Compound  Symmetry  Method  Calculated energy difference ΔE (absorption onset minus band gap) [eV]  Photon energy hν at the 10 per micron onset of direct absorption [eV]  Direct optical absorption coefficient α at λ = 589 nm [per μm]  Photovoltaic efficiency limit of a 0.5 μm film from direct optical transitions [%]
RuAsTe  P21/c  r²SCAN shifted to the HSE06 gap  0.65  1.51  27  14.1
Cs2LiVS4  Fddd, orthorhombic  r²SCAN+rVV10 shifted to the HSE06 gap  0.21  3.09  0.00  7.3
Cu2InRuO6  P-1, triclinic  r²SCAN shifted to the HSE06 gap  0.40  2.49  0.00  13.6
InTiSn2Cl8  P-1, triclinic  r²SCAN+U+rVV10 shifted to the HSE06 gap  0.22  3.60  0.00  6.6
CsK2Cu3As2  R-3m, rhombohedral  r²SCAN+rVV10 shifted to the HSE06 gap  0.11  2.48  3.0  22.0